## orthorhombic perovskite calcium ruthenium trioxide
r²SCAN, for the best-conducting or the mean polarisation results
first plasmon energy Ep (best-conducting or mean polarisation): 1.36 eV